CaCoCrWSe6 in P1 by r²SCAN -> unit-cell volume (30 atoms) 682.8 Å³, volume per atom 22.76 Å³
GeSb2O6 in No. 162 by PBEsol -> unit-cell volume 117.9 Å³, number of formula units Z 1, volume per atom 13.10 Å³
BaCaRh6Ge4 in P6/mmm by LDA -> unit-cell volume (12 atoms) 204.4 Å³
Mn3Os4Si (manganese osmium silicide) in No. 229 by r²SCAN -> unit-cell volume (Z = 2) 210.7 Å³, volume per atom 13.17 Å³
tantala (Ta2O5) in No. 59 by PBEsol -> unit-cell volume 193.9 Å³, number of formula units Z 2
InSc2N3 (indium scandium nitride) in No. 164 by PET-OMat-S (machine-learned potential) -> unit-cell volume 72.14 Å³, number of atoms in the cell 6
Th2N2ClF in R3m by r²SCAN -> unit-cell volume (hexagonal axes, Z = 3) 340.9 Å³
ordered In0.25Al0.75Sb in No. 156 by PET-OMat-S (machine-learned potential) -> unit-cell volume (8 atoms) 254.0 Å³
ZrNbGa intermetallic in No. 129 by r²SCAN -> unit-cell volume 113.6 Å³, number of formula units Z 2
La3ZnO in Cmcm by r2SCAN+rVV10 -> unit-cell volume 494.8 Å³, number of formula units Z 4
ZrVGe2 (zirconium vanadium germanide) in No. 123 by r²SCAN (remark: doubtful) -> unit-cell volume (4 atoms) 74.77 Å³
SrCaB4C4 in No. 97 by PBEsol+D3 -> unit-cell volume 217.9 Å³, number of formula units Z 2
CsHoS2 (cesium holmium sulfide) in No. 194 by r2SCAN+rVV10 -> unit-cell volume (8 atoms) 225.5 Å³, volume per atom 28.19 Å³
NaPt2AlO6 (sodium platinum aluminum oxide) in No. 12 by r2SCAN+rVV10 -> unit-cell volume 490.4 Å³, number of formula units Z 4, volume per atom 12.26 Å³
cubic boron antimonide by r²SCAN -> unit-cell volume 145.3 Å³, number of formula units Z 4, volume per atom 18.16 Å³
Tl2HfCl2Br4 in C2/m by r²SCAN -> unit-cell volume 565.3 Å³, number of atoms in the cell 18
SrAg2Ga2 intermetallic in No. 139 by r²SCAN -> unit-cell volume (10 atoms) 218.8 Å³, volume per atom 21.88 Å³
SrMgNi8Sn4 intermetallic in No. 97 by r²SCAN -> unit-cell volume 452.8 Å³, number of formula units Z 2
GaAlP2 in Pmm2 by PBEsol -> unit-cell volume 81.16 Å³, number of formula units Z 1, volume per atom 20.29 Å³
SrAgGe (strontium silver germanide) in No. 187 by r²SCAN -> unit-cell volume 74.55 Å³, number of formula units Z 1
Co3Ni intermetallic in No. 221 by r²SCAN -> unit-cell volume (4 atoms) 42.76 Å³
NZP-type caesium zirconium phosphate by r2SCAN+rVV10 -> unit-cell volume (hexagonal axes, Z = 6) 1599 Å³
ordered ZnSe0.125Te0.875 in No. 25 by r²SCAN -> unit-cell volume 444.5 Å³, number of atoms in the cell 16
TiTeSe in No. 156 by r2SCAN+D4 -> unit-cell volume 75.36 Å³, number of atoms in the cell 3, volume per atom 25.12 Å³
LuGa2Al2 intermetallic in No. 139 by CHGNet 0.3.0 (machine-learned potential) -> unit-cell volume 188.4 Å³, number of formula units Z 2
HfNbMo2N4 (hafnium niobium molybdenum nitride) in No. 164 by PBEsol -> unit-cell volume (Z = 2) 165.4 Å³, volume per atom 10.34 Å³
chalcopyrite CuInS2 in I-42d by PBEsol -> unit-cell volume (16 atoms) 331.0 Å³
AgNiSn in F-43m by LDA -> unit-cell volume (12 atoms) 207.4 Å³
Rb2ThBr6 (rubidium thorium bromide) in No. 225 by r2SCAN+rVV10 -> unit-cell volume 1322 Å³, number of atoms in the cell 36, volume per atom 36.72 Å³
InBP2 in P-4m2 by LDA -> unit-cell volume 68.35 Å³, number of formula units Z 1
TiMoPd intermetallic in No. 129 by r2SCAN-L -> unit-cell volume (Z = 2) 93.96 Å³
Zn2SiGeSe6 in No. 146 by HSE06+D3(BJ) -> unit-cell volume (hexagonal axes) 619.9 Å³, number of formula units Z 3